* Fr2AuAsCl6 (Fm-3m): r2SCAN+rVV10 highest NQR transition frequency for Cl 19.1 MHz